Computed values

- MgZnS2 (No. 115): r2SCAN+U, scaled to measurement Mn²⁺ luminescence energy from r2SCAN+U 2.25 eV